[DFT (PBEsol)] tetragonal Pb₂AcNaS₄ (space group I4/mmm, no. 139): hole eff. mass (directional harmonic avg.) = 0.134 m_0, Hill shear modulus = 27.58 GPa, Hill Young's modulus EH = 70.77 GPa, elastic modulus C11 = 138.9 GPa, elastic modulus C12 = 19.17 GPa
[DFT (r2SCAN)] orthorhombic ZnHgBeTe₃ (space group Imm2, no. 44): hole eff. mass (directional harmonic avg.) = 0.207 m_0
[GLLB-SC] trigonal Zn₃CdMg₂S₆ (space group P31m, no. 157): hole eff. mass (directional harmonic avg.) = 0.583 m_0
[DFT (r2SCAN)] rhombohedral In₂Y₂BN₅ (space group R-3m, no. 166): hole eff. mass (directional harmonic avg.) = 0.671 m_0
[DFT (r2SCAN)] orthorhombic Hg₂AuBSe₂S₂ (space group Pmn2₁, no. 31): hole eff. mass (directional harmonic avg.) = 0.717 m_0, Hill shear modulus = 18.00 GPa, Hill Young's modulus EH = 48.08 GPa, Poisson's ratio (Hill) = 0.336, aggregate compressional wave velocity VP = 3.092 km s⁻¹
[r2SCAN+D4] cubic ordered AlP₀.₈₇₅As₀.₁₂₅ (space group F-43m, no. 216): hole eff. mass (directional harmonic avg.) = 0.348 m_0
[DFT (r2SCAN)] cubic Ne (neon) (space group Fm-3m, no. 225) (remark: doubtful): hole eff. mass (directional harmonic avg.) = 6.113 m_0
[MGGAC] cubic MgSeO (space group P2₁3, no. 198): hole eff. mass (directional harmonic avg.) = 1.474 m_0
[DFT (LDA)] monoclinic C₃₀H₁₈ (space group P2₁/c, no. 14), at a pressure of 4 GPa: hole eff. mass (directional harmonic avg.) = 0.892 m_0
[N12] orthorhombic ordered CsAu₂As₀.₅P₀.₅ (space group Amm2, no. 38) (remark: doubtful): hole eff. mass (directional harmonic avg.) = 0.177 m_0
[DFT (LDA)] orthorhombic InAg₂F₅ (space group Cmcm, no. 63) (remark: doubtful): hole eff. mass (directional harmonic avg.) = 3.382 m_0
[MN15-L] rhombohedral ordered MoSe₁.₅Te₀.₅ (space group R3m, no. 160): hole eff. mass (directional harmonic avg.) = 1.192 m_0
[rSCAN] monoclinic ScAgMgSe₃ (space group Cm, no. 8) (remark: doubtful): hole eff. mass (directional harmonic avg.) = 1.355 m_0
[DFT (r2SCAN)] monoclinic Ta₂ScLuO₈ (space group P2, no. 3), +1.5% biaxial strain parallel to (100): hole eff. mass (directional harmonic avg.) = 2.220 m_0, total energy per atom referenced to zero strain = 2.996 meV atom⁻¹, mean in-plane normal stress in the tension-positive convention = 2.932 GPa
[DFT (PBEsol)] C36H30Te6 (space group P-1) (remark: doubtful): hole eff. mass (directional harmonic avg.) = 4.081 m_0
[DFT (LDA)] cubic CsTaCl₆ (cesium hexachlorotantalate(V)) (space group F-43m, no. 216) (remark: doubtful): hole eff. mass (directional harmonic avg.) = 1.399 m_0
[GLLB-SC] Mo4SeTe7 (space group P3m1), -3.6% biaxial strain in the (0001) plane: hole eff. mass (directional harmonic avg.) = 0.814 m_0
[SCAN] SiGeS4 (space group I-4), -2% biaxial strain in the (100) plane: hole eff. mass (directional harmonic avg.) = 1.142 m_0
[r2SCAN+D3(BJ)] rhombohedral AlPSe₃ (space group R3, no. 146), nanosheet, thickness of 2 layers: hole eff. mass (directional harmonic avg.) = 0.377 m_0
[DFT (LDA)] orthorhombic AlAg₂F₅ (space group Immm, no. 71) (remark: doubtful): hole eff. mass (directional harmonic avg.) = 4.446 m_0
[DFT (r2SCAN)] orthorhombic Ga₃Al₂BP₆ (space group Pmm2, no. 25): hole eff. mass (directional harmonic avg.) = 0.304 m_0
[DFT (r2SCAN)] monoclinic Cd₂AgCuBa₂S₅ (space group Cm, no. 8): hole eff. mass (directional harmonic avg.) = 0.937 m_0, maximum zone-centre phonon frequency ω_max of the modelled cell = 304.3 1/cm, ΔE_mix vs. C2/m Ba₂Cu₂Cd₂S₅ and C2/m Ba₂Ag₂Cd₂S₅ = 1.441 meV atom⁻¹
[DFT (PBEsol)] ScSiGeTaO8 (space group I-4m2), +2.4% biaxial strain in the (001) plane, other dimensions held: hole eff. mass (directional harmonic avg.) = 2.590 m_0, total energy per atom referenced to zero strain = 16.05 meV atom⁻¹, mean in-plane normal stress in the tension-positive convention = 9.708 GPa
[DFT (PBEsol)] monoclinic In₂B₂O₄SeS (space group Cm, no. 8): hole eff. mass (directional harmonic avg.) = 3.147 m_0